Simulation summary

Compound	Space group	Method	Result	measured
B19 AuTi martensite	-	DFT-r2SCAN	isochoric heat capacity C$_{V}$ at T = 50 K 18.6 J/(mol K); isochoric heat capacity C$_{V}$ at T = 100 K 35.4 J/(mol K); isochoric heat capacity C$_{V}$ at T = 200 K 45.4 J/(mol K); isochoric heat capacity C$_{V}$ at T = 298 K 47.8 J/(mol K); isochoric heat capacity C$_{V}$ at T = 600 K 49.4 J/(mol K); isochoric heat capacity C$_{V}$ at T = 1000 K 49.6 J/(mol K)	-
TiHfCSb	P6$_{3}$mc, no. 186	DFT-r2SCAN	distance to the convex hull 39 meV atom⁻¹; cohesive energy per atom 6.09 eV atom⁻¹; density of states at the Fermi level 0.55 per eV per atom; band value of the electronic specific heat coefficient 5.16 mJ/(mol K²); ρ$_{calc}$ 9.26 g cm⁻³; formation energy with SOC -0.787 eV atom⁻¹	-
zinc-blende ZnS	F-43m	DFT-r2SCAN	S$_{vib}$(50 K) 5.8 J/(mol K); S$_{vib}$(100 K) 18.2 J/(mol K); S$_{vib}$(200 K) 41.2 J/(mol K); S$_{vib}$(298 K) 58.4 J/(mol K); S$_{vib}$(600 K) 91.2 J/(mol K); S$_{vib}$(1000 K) 116.4 J/(mol K)	standard entropy 58 J/(mol K) (zinc blende, 298 K)
Ga$_{4}$RhLa	Cmcm, no. 63	DFT-r2SCAN	distance to the convex hull 44 meV atom⁻¹; cohesive energy per atom 4.15 eV atom⁻¹; density of states at the Fermi level 0.30 per eV per atom; band value of the electronic specific heat coefficient 4.20 mJ/(mol K²); ρ$_{calc}$ 7.56 g cm⁻³	-